Calculated properties

Within PBEsol+DMFT, CaNiN (calcium nickel nitride) (P4₂/mmc) is found to have an electronic specific-heat coefficient γ of 4.869 mJ/(mol K²).